DFT results

When rock-salt PbSe is calculated with DFT-PBE, the volume of the unit cell is 240.4 Å³, the number of formula units Z is 4 and the volume per atom is 30.05 Å³.

When Ni7B (space group Cmcm) is calculated with DFT (r2SCAN), the conventional cell volume is 316.5 Å³ and the number of atoms in the cell is 32.

When NaAlSi2S6 (space group Cc) is calculated with DFT (r2SCAN), the unit cell volume is 972.8 Å³ and the number of atoms in the cell is 40.

We ran TM on La2PoTe (space group P4/mmm) and found that its conventional cell volume (4 atoms) is 137.4 Å³.

When lead tin sulfide (Pb₆SnS₇) (space group #166) is calculated with DFT (r2SCAN), the cell volume V (hexagonal axes, 42 atoms) is 1107 Å³.

We ran DFT (r2SCAN) on LiRu₇Rh₄ intermetallic (space group #187) and found that its unit cell volume (Z = 1) is 162.8 Å³ and its volume per atom is 13.57 Å³.

We ran r2SCAN+rVV10 on Pd₆AgHg₅ intermetallic (space group #10) and found that its unit cell volume is 203.0 Å³ and its number of atoms in the cell is 12.

When CoAuCu₂Sn₄ intermetallic (space group #10) is calculated with MACE-MPA-0 (machine-learned potential), the unit cell volume (Z = 1) is 158.8 Å³.